DFT results

Mn$_{3}$CuF$_{8}$ (P$\bar{4}$2m, #111) by DFT (PBEsol) -> unit-cell volume (Z = 1) 135.8 Å³